DFT results

| Formula | Space group | System | Method | Result |
|---|---|---|---|---|
| Tm(OH)₂Cl | P2₁/m, monoclinic | 300 K | r²SCAN+rVV10 | κ_lat 5.5 W/(m·K); lattice thermal conductivity κ_l in the absence of isotopic disorder 5.6 W/(m·K); κ_ph with boundary scattering for 100 nm grains 3.9 W/(m·K); thermal diffusivity due to phonons 2.3 mm²/s; C_V 2.43 MJ/(m³ K) |
| Mg2Sn3O8 | C2/m | at 600 K | r2SCAN | κ_lat 5.9 W/(m·K); lattice thermal conductivity κ_l in the absence of isotopic disorder 6.0 W/(m·K); κ_ph with boundary scattering for 100 nm grains 4.1 W/(m·K); thermal diffusivity due to phonons 1.9 mm²/s; C_V 3.08 MJ/(m³ K); anharmonic phonon linewidth as a percentage of phonon frequency (weighted by heat capacity) 3.7 |